compound & space group & system & method & remark & result \\
\hline
hexagonal Tb(OH)3 & P63/m & - & r2SCAN & - & average Tb vibrational frequency ωav 136 1/cm; average O vibrational frequency ωav 397 1/cm; average H vibrational frequency ωav 1609 1/cm \\
K2PaI2Br4 & C2/m & - & HSE06 & - & calculated VBM–CBM gap 3.26 eV \\
orthorhombic Y2NiRuAl & Imm2 & - & r2SCAN & metallic, and in good metals electrons carry most of the heat & K/G 3.23; compressional wave velocity 4.85 km s⁻¹; transverse speed of sound 2.27 km s⁻¹; mean sound velocity vm 2.56 km s⁻¹; Debye temperature 283 K; amorphous limit of the lattice thermal conductivity 0.72 W/mK \\
SbAsSe3 & P21/m & holes & r²SCAN + SOC & The undoped crystal's own electrons and holes change the coefficient by 10 μV/K or more up to 10¹⁹ per cm³ at 600 K and up to 10²⁰ at 900 K, and the second set's often at heavier doping and lower temperature too. Those values, of which some even have their sign reversed, hang on the gap, and on giving electrons and holes the same relaxation time. r2SCAN usually makes a gap too narrow. HSE06 gives these bands a gap of 0.54 eV & max. power factor/τ (T = 300 K) 17 ×10¹⁰ W/(m K² s); max. power factor/τ (T = 600 K) 32 ×10¹⁰ W/(m K² s); max. power factor/τ (T = 900 K) 41 ×10¹⁰ W/(m K² s) \\
monoclinic YAlTe2 & Pm & evaluated at temperature T = 600 K & r²SCAN+rVV10 & - & phonon frequency below which 50% of the heat is carried 58 1/cm; phonon frequency below which 90% of the heat is carried 114 1/cm \\
KSb2Se4 & P-1 & (011) surface, ending in Se over Se and K, from the bulk band edges & r²SCAN+rVV10 & - & conduction band minimum below the vacuum level 3.48 eV \\
rhombohedral In4PSb3 & R3m & -4.5% biaxial strain in (0001), no Poisson relaxation & optB86b-vdW & - & DOS near EF (about ±0.2 eV) 0.045 states/eV per atom \\
monoclinic Cu2Ga2STe3 & C2 & - & PET-OMat-S+D3(BJ) (machine-learned potential) & - & min. optical phonon freq. at Γ (imag. as negative) 51.78 1/cm \\
rhombohedral CdMn2TiO6 & R3 & - & OFR2 & doubtful: it includes the strain energy of another functional's geometry & enthalpy of formation -2.10 eV/atom \\
orthorhombic hafnium(IV) oxide & Pmn2_1 & +1.12% [100]/[010] shear strain & r2SCAN & - & E_strain 0.399 meV/atom; shear stress 1.023 GPa \\
tetragonal BeCdSi2P4 & I-4 & - & r2SCAN & - & one-dimensional rms displacement of Be atoms at 0 K 0.070 Å; one-dimensional rms displacement of Cd atoms at 0 K 0.041 Å; one-dimensional rms displacement of Si atoms at 0 K 0.047 Å; one-dimensional rms displacement of P atoms at 0 K 0.047 Å \\
triclinic La2Bi7O14 & P1 & - & HSE06 & - & calculated 1L band gap 1.25 eV \\
monoclinic Cr4OF11 & C2 & evaluated at temperature T = 300 K & r²SCAN+U & - & median free path ℓ of the phonons that carry heat 38 nm; median speed of heat-carrying phonons 3.8 km s⁻¹; thermal-conductivity-weighted median phonon lifetime 9.4 ps \\
rhombohedral Sc8CN3(01-15) slab & R-3m & outermost layer 2 Sc, subsurface CN & r2SCAN & - & workfunction 3.28 eV \\
rhombohedral BaPdHgIn & R3m & - & AM05 & - & average volume per atom 28.1 Å3/atom \\
orthorhombic AgInF5 & Immm & - & r2SCAN & - & m*h,a 1.2 m_e; effective hole mass parallel to b 39 m_e \\
Fm-3m ThP(100) on F-43m HfPdSn(100) & - & - & r²SCAN+rVV10 with HSE06 band edges & this method failed a lab check: a barrier's change between two metals on one substrate & Ec − EF at the interface 0.21 eV; EF − Ev at the interface 0.37 eV \\
Bi4As2S3 & P-3m1 & - & r²SCAN+rVV10 & - & crystal density 7.57 g/cm^3; ΔE vs. competing phases 60 meV/atom; cohesive energy Ec 3.05 eV/atom \\
tetragonal Fe6AlGaSi4 & I4/mmm & - & HSEsol & - & calculated VBM–CBM gap 0.00 eV \\
triclinic PmTaBr8 & P-1 & - & r²SCAN+rVV10 & 4f moments left out & net magnetic moment μ 0.00 μB per atom \\
monoclinic EuTiO3Cl & C2/m & evaluated at temperature T = 300 K & r2SCAN & - & phonon frequency below which 50% of the heat is carried 58 1/cm; phonon frequency below which 90% of the heat is carried 219 1/cm \\
trigonal La2NF2 & P-3m1 & - & r²SCAN+rVV10 & - & imaginary part of the interband dielectric function at 0.5 eV 0.78; imaginary part of the interband dielectric function at 0.75 eV 1.9; imaginary part of the interband dielectric function at 1 eV 2.7; imaginary part of the interband dielectric function at 1.25 eV 2.4; imaginary part of the interband dielectric function at 1.5 eV 2.4; imaginary part of the interband dielectric function at 2 eV 1.9 \\
tetragonal Y2AsSe & P4/mmm & - & r2SCAN & - & average Bader volume of Y 15.8 Å3; average Bader volume of As 33.9 Å3; average Bader volume of Se 31.4 Å3 \\
orthorhombic Y2Co3Al9 & Cmcm & - & r2SCAN & - & root-mean-square displacement of yttrium atoms along a at 298 K 0.072 Å; rms displacement of Y along the b axis at 298 K 0.068 Å; root mean square atomic displacement (Y, ∥ c, 298 K) 0.066 Å; root-mean-square displacement of cobalt atoms along a at 298 K 0.063 Å; rms displacement of Co along the b axis at 298 K 0.065 Å; root mean square atomic displacement (Co, ∥ c, 298 K) 0.067 Å \\
β-GeSe2 & P21/c & Al on Ge's site, site 4e at 0.33 0.69 0.23 & r²SCAN+rVV10 with HSE06 band edges & - & emission FWHM at room temperature for electron capture in charge state 0 0.28 eV \\
L10 CoPt & P4/mmm & - & PBEsol+DMFT at 600 K with a fixed double counting & - & DMFT magnetic-ion character of the band-edge states (lesser of the two edge values, 0 if there is no gap or a broad band defines it) 0.00 %; mean persistent Co moment (DMFT) 1.35 μB \\
Tl2PdF6 & P-3m1 & - & r2SCAN & - & enthalpy of formation -1.81 eV/atom \\
VCu2Zn3 & P4/mmm & - & r2SCAN & - & real dielectric function ε1(633 nm) -6.3; imaginary part of the dielectric function at 633 nm 26 \\
rhombohedral Na2SrMnBr6 & R3 & - & r²SCAN+U+rVV10 & - & net magnetic moment μ 0.50 μB per atom \\
BaCaZn & P4/nmm & - & r²SCAN+rVV10 & - & Ca–Zn nearest-neighbor distance 3.16 Å; Ba–Zn nearest-neighbor distance 3.47 Å \\
CsCrF6 & R-3m & - & r²SCAN+U shifted to the HSE06 gap & - & lowest photon energy with direct absorption coefficient α_dir ≥ 1 μm⁻¹ 4.31 eV; calculated onset–gap separation (E_onset − E_gap) 1.45 eV; lowest photon energy with direct absorption coefficient α_dir ≥ 10 μm⁻¹ 4.73 eV; α_dir(589 nm) 0.00 per μm; η_max of an ideal 0.5 μm thick solar cell (direct transitions only) 1.2 % \\
orthorhombic CuPtSbSe3 & P2_12_12_1 & - & r2SCAN & - & magnitude of the Sb quadrupole coupling constant 221 MHz; Sb NQR frequency ν_NQR (highest line) 61.7 MHz \\